Computed values

C9H10N2O4S in #4 was studied in HSE06 hybrid DFT, where its calculated min. direct gap equals 4.83 eV and its calculated band gap in the presence of spin-orbit coupling equals 4.63 eV.